Task: estimate the r2SCAN result for Y2Zn16Al (R3m).
Answer: volume 15.5 Å^3/atom

Q: What does HSE03 give for Fe4SbAs (Imma)?
A: The volume is 15.8 Å^3/atom.